Calculations on Y5ScS6 [C2/m] with DFT-r2SCAN yield an electric field gradient V_zz at Sc of 0.24 ×10²¹ V/m², a η_Q(Sc) of 0.18, a Sc quadrupolar coupling magnitude of 1.29 MHz and a highest Sc NQR frequency of 0.275 MHz. Calculations on the V-Ag-Ga compound VAgGa [P2_1/m] with DFT-r2SCAN yield an electric field gradient V_zz at V of 2.76 ×10²¹ V/m², a η_Q(V) of 0.20, a V quadrupolar coupling magnitude of 3.47 MHz, a highest V NQR frequency of 0.741 MHz, an electric field gradient V_zz at Ag of 1.06 ×10²¹ V/m² and a η_Q(Ag) of 0.10. With DFT-r2SCAN, we obtain for the Y-Ni-Ag compound Y8NiAg2 [C2/m] an electric field gradient V_zz at Ni of -2.97 ×10²¹ V/m², a η_Q(Ni) of 0.76, a Ni quadrupolar coupling magnitude of 11.6 MHz, a highest Ni NQR frequency of 6.35 MHz, an electric field gradient V_zz at Ag of -9.69 ×10²¹ V/m² and a η_Q(Ag) of 0.54. Calculations on yttrium nickel silicide (Y3Ni2Si4) [C2/m] with DFT-r2SCAN yield an electric field gradient V_zz at Ni of 2.37 ×10²¹ V/m², a η_Q(Ni) of 0.17, a Ni quadrupolar coupling magnitude of 9.29 MHz and a highest Ni NQR frequency of 4.67 MHz. Calculations on Cu6GeNbS8 [P6_3mc] with DFT-r2SCAN yield an electric field gradient V_zz at Ge of -0.30 ×10²¹ V/m², a η_Q(Ge) of 0.00, a Ge quadrupolar coupling magnitude of 1.42 MHz, a highest Ge NQR frequency of 0.237 MHz, an electric field gradient V_zz at Nb of 0.45 ×10²¹ V/m² and a η_Q(Nb) of 0.00. With r²SCAN+rVV10, we obtain for C9H4ClErN2O8 [P-1] an electric field gradient V_zz at Cl of -3.05 ×10²¹ V/m², a η_Q(Cl) of 0.35, a Cl quadrupolar coupling magnitude of 6.03 MHz and a highest Cl NQR frequency of 3.08 MHz. Calculations on C11H15N3O4S [P-1] with r²SCAN+rVV10 yield an electric field gradient V_zz at S of 2.04 ×10²¹ V/m², a η_Q(S) of 0.74, a S quadrupolar coupling magnitude of 3.42 MHz and a highest S NQR frequency of 1.86 MHz. With DFT-r2SCAN, we obtain for the Ag-In-Sn compound Ag7In2Sn2 [C2/m] an electric field gradient V_zz at In of -7.41 ×10²¹ V/m², a η_Q(In) of 0.78, an In quadrupolar coupling magnitude of 138 MHz, a highest In NQR frequency of 21.9 MHz, an electric field gradient V_zz at Sn of -7.35 ×10²¹ V/m² and a η_Q(Sn) of 0.47. With DFT-r2SCAN, we obtain for TlMnIO6 [P312] an electric field gradient V_zz at I of 3.30 ×10²¹ V/m², a η_Q(I) of 0.05, an I quadrupolar coupling magnitude of 54.9 MHz, a highest I NQR frequency of 16.5 MHz, an electric field gradient V_zz at O of 12.1 ×10²¹ V/m² and a η_Q(O) of 0.78. With r²SCAN+rVV10, we obtain for NaTl2In3I6 [C2/m] an electric field gradient V_zz at Na of -0.80 ×10²¹ V/m², a η_Q(Na) of 0.25, a Na quadrupolar coupling magnitude of 2.00 MHz, a highest Na NQR frequency of 1.01 MHz, an electric field gradient V_zz at Tl of 7.99 ×10²¹ V/m² and a η_Q(Tl) of 0.17. With DFT-r2SCAN, we obtain for platinum rhodium sulfide (PtRh2S4) [Fd-3m] an electric field gradient V_zz at Pt of 0.00 ×10²¹ V/m², an electric field gradient V_zz at Rh of -4.69 ×10²¹ V/m², a η_Q(Rh) of 0.00, an electric field gradient V_zz at S of 3.66 ×10²¹ V/m², a η_Q(S) of 0.00 and a S quadrupolar coupling magnitude of 6.14 MHz. With r²SCAN+U, we obtain for lithium barium plutonium bromide (LiBaPuBr6) [P-31c] an electric field gradient V_zz at Li of -0.01 ×10²¹ V/m², a η_Q(Li) of 0.12, a Li quadrupolar coupling magnitude of 0.0093 MHz, a highest Li NQR frequency of 0.0047 MHz, an electric field gradient V_zz at Ba of -1.18 ×10²¹ V/m² and a η_Q(Ba) of 0.20. With r²SCAN+rVV10, we obtain for ordered CsMg0.5Cd0.5Bi [P-4m2] an electric field gradient V_zz at Cs of -0.88 ×10²¹ V/m², a η_Q(Cs) of 0.78, a Cs quadrupolar coupling magnitude of 0.073 MHz, a highest Cs NQR frequency of 0.015 MHz, an electric field gradient V_zz at Mg of -0.066 ×10²¹ V/m² and a η_Q(Mg) of 0.00. With DFT-r2SCAN, we obtain for Zn2InAl [R-3m] an electric field gradient V_zz at Zn of -4.05 ×10²¹ V/m², a η_Q(Zn) of 0.00, a Zn quadrupolar coupling magnitude of 11.9 MHz, a highest Zn NQR frequency of 3.58 MHz, an electric field gradient V_zz at In of -9.02 ×10²¹ V/m² and a η_Q(In) of 0.00. With DFT-r2SCAN, we obtain for the Sr-Ag-Zn compound SrAgZn2 [R3m] an electric field gradient V_zz at Sr of -5.13 ×10²¹ V/m², a η_Q(Sr) of 0.00, a Sr quadrupolar coupling magnitude of 37.8 MHz, a highest Sr NQR frequency of 6.31 MHz, an electric field gradient V_zz at Ag of 12.3 ×10²¹ V/m² and a η_Q(Ag) of 0.00. With DFT-r2SCAN, we obtain for the Ag-Au-Bi compound AgAu4Bi [F-43m] an electric field gradient V_zz at Ag of 0.00 ×10²¹ V/m² and an electric field gradient V_zz at Bi of 0.00 ×10²¹ V/m². With r²SCAN+rVV10, we obtain for ordered Cs0.5Rb0.5Br [P4/mmm] an electric field gradient V_zz at Cs of 0.00 ×10²¹ V/m² and an electric field gradient V_zz at Rb of 0.00 ×10²¹ V/m². With r²SCAN+rVV10, we obtain for Ba2MnS4 [Pnma] an electric field gradient V_zz at Mn of -4.07 ×10²¹ V/m², a η_Q(Mn) of 0.57, a Mn quadrupolar coupling magnitude of 32.5 MHz and a highest Mn NQR frequency of 9.23 MHz. Calculations on cesium indium bromide (CsInBr3) [P-1] with r²SCAN+rVV10 yield an electric field gradient V_zz at Cs of 3.98 ×10²¹ V/m², a η_Q(Cs) of 0.75, a Cs quadrupolar coupling magnitude of 0.330 MHz, a highest Cs NQR frequency of 0.066 MHz, an electric field gradient V_zz at In of -14.1 ×10²¹ V/m² and a η_Q(In) of 0.55. Calculations on Al2AgIr2FeTi2 [P-4m2] with DFT-r2SCAN yield an electric field gradient V_zz at Ti of -0.73 ×10²¹ V/m², a η_Q(Ti) of 0.63, a Ti quadrupolar coupling magnitude of 4.34 MHz, a highest Ti NQR frequency of 0.891 MHz, an electric field gradient V_zz at Fe of -0.17 ×10²¹ V/m² and a η_Q(Fe) of 0.00. With DFT-r2SCAN, we obtain for the Sc-Mg-Hf compound Sc2MgHf [R3m] an electric field gradient V_zz at Mg of -1.43 ×10²¹ V/m², a η_Q(Mg) of 0.00, a Mg quadrupolar coupling magnitude of 6.88 MHz, a highest Mg NQR frequency of 2.06 MHz, an electric field gradient V_zz at Hf of 14.4 ×10²¹ V/m² and a η_Q(Hf) of 0.00. Calculations on manganese titanium molybdenum oxide (MnTiMoO6) [P4_2nm] with r²SCAN+U yield an electric field gradient V_zz at Mn of 4.92 ×10²¹ V/m², a η_Q(Mn) of 0.17, a Mn quadrupolar coupling magnitude of 39.2 MHz, a highest Mn NQR frequency of 11.7 MHz, an electric field gradient V_zz at Ti of -4.61 ×10²¹ V/m² and a η_Q(Ti) of 0.63. With DFT-r2SCAN, we obtain for Ag4PoSe [Amm2] an electric field gradient V_zz at Ag of 4.45 ×10²¹ V/m², a η_Q(Ag) of 0.08, an electric field gradient V_zz at Po of 23.6 ×10²¹ V/m², a η_Q(Po) of 0.55, an electric field gradient V_zz at Se of 9.26 ×10²¹ V/m² and a η_Q(Se) of 0.76. With DFT-r2SCAN, we obtain for NbLiAs2O7 [P1] an electric field gradient V_zz at Li of 0.16 ×10²¹ V/m², a η_Q(Li) of 0.46, a Li quadrupolar coupling magnitude of 0.155 MHz, a highest Li NQR frequency of 0.080 MHz, an electric field gradient V_zz at Nb of 7.24 ×10²¹ V/m² and a η_Q(Nb) of 0.38. Calculations on yttrium nickel ruthenium boride (YNi2RuB) [P4/mmm] with DFT-r2SCAN yield an electric field gradient V_zz at Y of 4.40 ×10²¹ V/m², a η_Q(Y) of 0.00, an electric field gradient V_zz at Ni of 1.01 ×10²¹ V/m², a η_Q(Ni) of 0.78, a Ni quadrupolar coupling magnitude of 3.95 MHz and a highest Ni NQR frequency of 2.17 MHz. Calculations on sodium silver plutonium iodide (Na2AgPuI6) [R3] with r²SCAN+U yield an electric field gradient V_zz at Ag of -0.39 ×10²¹ V/m² and a η_Q(Ag) of 0.74. Calculations on Pd3Te2Se2 [C2/m] with DFT-r2SCAN yield an electric field gradient V_zz at Te of 4.61 ×10²¹ V/m², a η_Q(Te) of 0.74, an electric field gradient V_zz at Se of 4.18 ×10²¹ V/m² and a η_Q(Se) of 0.70. Calculations on lanthanum silver antimonide (La3Ag3Sb4) [I-43d] with r²SCAN+rVV10 yield an electric field gradient V_zz at La of 3.03 ×10²¹ V/m², a η_Q(La) of 0.00, a La quadrupolar coupling magnitude of 15.1 MHz, a highest La NQR frequency of 3.23 MHz, an electric field gradient V_zz at Ag of -2.58 ×10²¹ V/m² and a η_Q(Ag) of 0.00. With DFT-r2SCAN, we obtain for rubidium lead magnesium fluoride (Rb2PbMgF6) [Fm-3m] an electric field gradient V_zz at Rb of 0.00 ×10²¹ V/m², an electric field gradient V_zz at Pb of 0.00 ×10²¹ V/m², an electric field gradient V_zz at Mg of 0.00 ×10²¹ V/m², an electric field gradient V_zz at F of 3.84 ×10²¹ V/m² and a η_Q(F) of 0.00. With DFT-r2SCAN, we obtain for the La-Pd-Pt-Pb compound La3PdPt2Pb3 [P-62m] an electric field gradient V_zz at La of -3.50 ×10²¹ V/m², a η_Q(La) of 0.92, a La quadrupolar coupling magnitude of 17.4 MHz, a highest La NQR frequency of 3.40 MHz and a η_Q(Pd) of 0.00. With r²SCAN+rVV10, we obtain for La2PBr2 [P-3m1] an electric field gradient V_zz at Br of -0.48 ×10²¹ V/m², a η_Q(Br) of 0.00, a Br quadrupolar coupling magnitude of 3.62 MHz and a highest Br NQR frequency of 1.81 MHz. With DFT-r2SCAN, we obtain for the Ti-Co-Zn compound Ti3Co2Zn3 [P-62m] an electric field gradient V_zz at Ti of 3.87 ×10²¹ V/m², a η_Q(Ti) of 0.54, a Ti quadrupolar coupling magnitude of 23.1 MHz, a highest Ti NQR frequency of 4.81 MHz, an electric field gradient V_zz at Co of 4.55 ×10²¹ V/m² and a η_Q(Co) of 0.00.